Sr2TaNbO7 (Cm), -1.5% biaxial strain in the (001) plane / r²SCAN / longest Sr bond length in the first coordination shell 2.552 Å / strain perpendicular to the (001) plane 2.067 %
Au2SrBa3O (C2/m), uniaxial strain ε = +1% along [010] / r²SCAN / longest Sr bond length in the first coordination shell 2.487 Å / average transverse strain -0.302 %